Simulation summary

compound & symmetry & method & spectral reflectance R(λ) at 450 nm [%] & spectral reflectance R(λ) at 550 nm [%] & spectral reflectance R(λ) at 633 nm [%] & spectral reflectance R(λ) at 650 nm [%] \\
\hline
Ir5CuZn6 & Cmmm & r2SCAN & 52 & 52 & 56 & 57 \\
Ru$_2$La$_2$Ge$_2$B & #12 & r2SCAN & 43 & 46 & 45 & 44 \\
MgPdP & P21/m & r2SCAN & 38 & 29 & 28 & 30 \\
In$_3$Pt$_2$RhLa$_3$ & #189 & r2SCAN & 45 & 44 & 54 & 54 \\
W$_2$Y$_2$Si$_2$C & #12 & r2SCAN & 46 & 47 & 47 & 47 \\
GaTiRh$_2$ & #225 & r2SCAN & 47 & 47 & 48 & 47 \\
SnPd$_5$Zr & #123 & r2SCAN & 59 & 65 & 64 & 63 \\
ZnMg$_2$Ca$_8$ & #12 & r2SCAN & 55 & 63 & 72 & 72 \\
Ru$_2$VNb$_5$ & #139 & r2SCAN & 61 & 68 & 67 & 68 \\
Ga$_3$Pt$_2$IrLa$_3$ & #189 & r2SCAN & 44 & 47 & 49 & 49 \\
SrCa2Mg & P4/mmm & r2SCAN & 54 & 71 & 76 & 75 \\
MoTi$_2$Si$_2$ & #127 & r2SCAN & 55 & 52 & 50 & 50 \\
Hf4InSnB2 & P-6m2 & r2SCAN & 43 & 45 & 49 & 50 \\
Y3Cu2Sn4 & C2/m & r2SCAN & 50 & 50 & 52 & 52 \\
Ba3Fe2O7 & I4/mmm & r2SCAN+U & 27 & 19 & 16 & 17 \\
TaW3 & P4/mmm & r2SCAN & 52 & 53 & 59 & 60 \\
Zn$_2$Ag$_2$Sr & #139 & r2SCAN & 77 & 79 & 79 & 79 \\
VNiCuZn & P4mm & r2SCAN & 54 & 54 & 55 & 56 \\
Rh$_3$Sr$_2$Sb$_2$ & #12 & r2SCAN & 41 & 47 & 46 & 47 \\
Al$_4$Au$_8$Sr & #139 & r2SCAN & 63 & 69 & 71 & 72 \\
La4IrZn & F-43m & r2SCAN & 51 & 67 & 68 & 68 \\
Mo$_6$NbTa & #38 & r2SCAN & 61 & 60 & 62 & 62 \\
In$_4$AuPtBa$_2$ & #38 & r2SCAN & 50 & 53 & 52 & 53 \\
ZnZr$_3$C & #63 & r2SCAN & 36 & 44 & 50 & 52 \\
BaSbF & #11 & r2SCAN+rVV10 & 44 & 47 & 51 & 51 \\
Mn2Ru & Fd-3m & r2SCAN & 58 & 59 & 61 & 60 \\
ZnPd$_3$ & #221 & r2SCAN & 59 & 63 & 64 & 63 \\
Ni$_2$ScY & #123 & r2SCAN & 42 & 40 & 44 & 46 \\
SnPt$_6$Nb & #123 & r2SCAN & 60 & 58 & 57 & 58 \\
Zn$_2$Ni$_5$Si & #139 & r2SCAN & 48 & 59 & 63 & 64 \\
VSi & #198 & r2SCAN & 50 & 49 & 52 & 53 \\
Sc$_8$CS$_4$ & #166 & r2SCAN & 37 & 47 & 49 & 49 \\